First-principles data

Q: What does r2SCAN give for RbEu2F8 in C2/m?
A: The energy above the ground-state hull is 1 meV atom⁻¹, the cohesive energy is 4.58 eV/atom, the electronic density of states at the Fermi level N(E_F) is 0.84 per eV per atom, the Sommerfeld constant without mass enhancement is 21.8 mJ/(mol K²) and the calculated density is 5.45 g/cm^3.

Task: estimate the PBEsol+DMFT result for the (11-20) surface plane of AlN2Ti in R-3m (4.3 Å film).
Answer: linear specific heat coefficient γ 8.252 mJ/(mol K²)

Q: What does r2SCAN give for GaMnNb6 in Pm-3?
A: The energy above the ground-state hull is 0.0 meV atom⁻¹, the cohesive energy is 5.73 eV/atom, the electronic density of states at the Fermi level N(E_F) is 0.62 per eV per atom, the Sommerfeld constant without mass enhancement is 11.68 mJ/(mol K²) and the calculated density is 8.25 g/cm^3.

Task: estimate the PBEsol+DMFT result for AgBa3Cu2O6 in C2/m.
Answer: linear specific heat coefficient γ 7.15 mJ/(mol K²)

Task: estimate the r2SCAN+rVV10 result for AgCd2GaSe4 in I-42m.
Answer: phonon contribution to the entropy (T = 50 K) 67.2 J/(mol K), phonon contribution to the entropy (T = 100 K) 146.4 J/(mol K), phonon contribution to the entropy (T = 200 K) 261.6 J/(mol K), phonon contribution to the entropy (T = 298 K) 336.0 J/(mol K), phonon contribution to the entropy (T = 600 K) 472.8 J/(mol K) and phonon contribution to the entropy (T = 1000 K) 573.6 J/(mol K)

Q: What does PET-OMAD-S (machine-learned potential) give for Mg2SeTe in P3m1?
A: The lowest zone-centre optic mode frequency (negative when imaginary) is 41.92 cm⁻¹, the mean linear expansion coefficient α at 300 K is 2.696 ppm/K, the linear thermal expansion coefficient perpendicular to the c axis at 300 K is 6.348 ppm/K, the linear thermal expansion coefficient parallel to the c axis at 300 K is -4.610 ppm/K, the average Grüneisen parameter at 300 K is 0.239 and the isobaric heat capacity C_p at T = 300 K is 93.36 J/(mol K).

Task: estimate the r2SCAN+rVV10 result for amorphous In54Sn46 oxide (remark: a learned potential made the glass).
Answer: S_vib(300 K) 2.55 k_B per atom and phonon zero-point energy 64.3 meV atom⁻¹

Task: estimate the r2SCAN result for Co2CrZn2 in I4/mmm.
Answer: energy above the ground-state hull 133 meV atom⁻¹, cohesive energy 3.11 eV/atom, electronic density of states at the Fermi level N(E_F) 0.40 per eV per atom, Sommerfeld constant without mass enhancement 4.75 mJ/(mol K²) and calculated density 8.34 g/cm^3

Task: estimate the PBEsol+DMFT result for the (110) surface plane of AlRu2Si in P4/mmm (6.2 Å film).
Answer: linear specific heat coefficient γ 6.816 mJ/(mol K²)

Task: estimate the r2SCAN result for BNNiSr in P4/nmm.
Answer: energy above the ground-state hull 29 meV atom⁻¹, cohesive energy 5.19 eV/atom, electronic density of states at the Fermi level N(E_F) 0.08 per eV per atom, Sommerfeld constant without mass enhancement 0.80 mJ/(mol K²) and calculated density 5.40 g/cm^3

Q: What does r2SCAN give for As3C3Ta4V2 in C2/c?
A: The energy above the ground-state hull is 23 meV atom⁻¹, the cohesive energy is 6.70 eV/atom, the electronic density of states at the Fermi level N(E_F) is 0.45 per eV per atom, the Sommerfeld constant without mass enhancement is 12.7 mJ/(mol K²), the calculated density is 11.17 g/cm^3 and the formation energy E_f calculated with spin–orbit coupling (SOC) is -0.647 eV/atom.

Task: estimate the a learned potential, harmonic, at constant volume, without any electrons' part, on a structure that the potential relaxed and DFT didn't result for As2Se3 in C2/m.
Answer: MLIP harmonic C_V(298 K) 119.5 J/(mol K)
In experiments on As2Se3 (phase not stated), the heat capacity is 29.012 cal/(mol K) (298 K).